Calculated properties

r²SCAN+rVV10 run on rhombohedral Bi3Se4(0001)/hexagonal WSe2(0001) junction (remark: this method failed a lab check: work of separation) finished: work of separation (WoS) = 0.26 J m⁻²
DFT-r2SCAN run on Sc4AlSnN [Cmcm] finished: calculated SOC-corrected band gap = 0.00 eV
r²SCAN+rVV10 run on tetragonal XeIF7(112)/cubic LiCl(100) junction, fit 2 finished: work of separation (WoS) = 0.289 J m⁻², shortest nearest-neighbor distance across the interface = 2.10 Å, interface dipole = -0.180 eV
r²SCAN, Reuss's bound at 300 K run on pyrochlore La2Hf2O7 [Fd-3m] finished: B_R (300 K, r2SCAN) = 168.9 GPa
DFT-r2SCAN run on Fe2Pd5Au2 [C2/m] finished: plasma energy ħω_p = 4.79 eV, rms electron group velocity at E_F = 4.87 ×10⁵ m/s, ρλ = 14.0 ×10⁻¹⁶ Ω m², ħω_p,min = 4.49 eV, maximum plasma frequency = 5.07 eV, best-axis ρλ = 12.1 ×10⁻¹⁶ Ω m²
DFT-r2SCAN run on Zr2Co2Ag [P4/mbm] finished: relative change in magnetic moment per unit volumetric strain, (dM/M)/(dV/V) = 1.61, bulk modulus = 128 GPa
r²SCAN + SOC run on Sr3ZnSb2O9 [P-3m1], holes in the valence band finished: thermoelectric power at 900 K and a carrier density of 1e+18 cm⁻³ = 855 uV/K, thermoelectric power at 900 K and a carrier density of 1e+19 cm⁻³ = 659 uV/K, thermoelectric power at 900 K and a carrier density of 1e+20 cm⁻³ = 460 uV/K, thermoelectric power at 900 K and a carrier density of 1e+21 cm⁻³ = 262 uV/K
r²SCAN+rVV10 run on Sr2ZnSbP [Cmc21] finished: calculated SOC-corrected minimum direct gap = 1.06 eV
DFT-r2SCAN run on MnInSi [P-1] (remark: the magnetic order is undecided) finished: largest atomic magnetic moment = 2.79 μ_B, μ_0M_s = 0.48 T, spin polarization ratio at the Fermi energy (absolute value) = 21 %, energy advantage of parallel spin alignment over the best alternative arrangement = 0.0 meV per magnetic atom
DFT-r2SCAN run on Hf6ON2 [P-31m] finished: imaginary part of the dielectric constant due to interband transitions at 0.5 eV = 61, imaginary part of the dielectric constant due to interband transitions at 0.75 eV = 35, imaginary part of the dielectric constant due to interband transitions at 1 eV = 23, imaginary part of the dielectric constant due to interband transitions at 1.25 eV = 18, imaginary part of the dielectric constant due to interband transitions at 1.5 eV = 13, imaginary part of the dielectric constant due to interband transitions at 2 eV = 14
DFT-PBEsol run on TaZrC2 [Pmmn] finished: enthalpy of formation = -0.83 eV per atom
DFT-r2SCAN run on λ-neodymium orthoborate, at a temperature of 600 K finished: intragranular κ_lat along the a axis (grain size 100 nm) = 1.8 W/m-K, b-axis lattice thermal conductivity of a single 100 nm grain = 2.0 W/m-K, c-axis lattice thermal conductivity of a single 100 nm grain = 1.9 W/m-K
DFT-r2SCAN run on Ti3NbAl4 [C2] finished: mean Nb-site bond distance (CN = 12) = 2.870 Å
DFT-HSE06 run on Ag2CdSnS4 [Pc], N on S's site, site 2a at 0.86 0.18 0.5 finished: acceptor ionization energy (0/−1) = 0.73 eV, acceptor level (0/−1) below E_c = 0.85 eV
r²SCAN+U run on Rb3AgCu2F9 [P-1] finished: nearest-neighbour Cu–F distance = 1.87 Å, nearest-neighbour Ag–F distance = 2.12 Å, nearest-neighbour Rb–F distance = 2.87 Å
r²SCAN+rVV10 run on TaRuOsIn [F-43m] finished: enthalpy of formation = -0.30 eV per atom
DFT-r2SCAN run on SrCuAu4Ga2 [R-3m] finished: absolute value of eQV_zz/h at the copper nucleus = 4.90 MHz, highest Cu NQR frequency = 2.45 MHz, electric field gradient V_zz at Ga = 4.68 ×10²¹ V/m², electric field gradient asymmetry η at the gallium nucleus = 0.00, absolute value of eQV_zz/h at the gallium nucleus = 19.3 MHz, highest Ga NQR frequency = 9.67 MHz
DFT-r2SCAN run on Ti4Ta2Nb2Mo [P-1] finished: stiffness coefficient c11 = 219 GPa, stiffness coefficient c12 = 128 GPa, stiffness coefficient c13 = 119 GPa, stiffness coefficient c22 = 219 GPa, stiffness coefficient c23 = 122 GPa, stiffness coefficient c33 = 227 GPa
r²SCAN+rVV10 run on C4H12N2O9SU [C2/m] finished: enthalpy of formation = -0.87 eV per atom
DFT-r2SCAN run on Mg3RhIn [Cmcm] finished: modulus of rigidity = 28.5 GPa, Young's modulus of elasticity = 75.4 GPa, lateral contraction ratio ν = 0.32, mass per unit volume = 4.95 g/cm³, bulk modulus = 69.5 GPa, elastic anisotropy (universal index) = 1.4
HSE06 + SOC run on Cu2ZnGeTe3S [Cm], conduction electrons finished: thermoelectric power at 600 K and a carrier density of 1e+18 cm⁻³ = -357 uV/K, thermoelectric power at 600 K and a carrier density of 1e+19 cm⁻³ = -229 uV/K, thermoelectric power at 600 K and a carrier density of 1e+20 cm⁻³ = -110 uV/K
HSE06 + SOC run on AuRhS2 [R-3m], holes in the valence band finished: thermoelectric power at 900 K and a carrier density of 1e+18 cm⁻³ = 739 uV/K, thermoelectric power at 900 K and a carrier density of 1e+19 cm⁻³ = 542 uV/K, thermoelectric power at 900 K and a carrier density of 1e+20 cm⁻³ = 345 uV/K, thermoelectric power at 900 K and a carrier density of 1e+21 cm⁻³ = 160 uV/K
DFT-r2SCAN run on Rh3Sn2Si [P-62m] finished: mass per unit volume = 8.67 g/cm³, signed distance to the hull of all other phases (positive above) = 143 meV atom⁻¹, cohesive energy E_c = 5.07 eV per atom, D(E_F) = 0.27 per eV per atom
DFT-PBEsol run on CaCu2Al [R3m] finished: enthalpy of formation = -0.16 eV per atom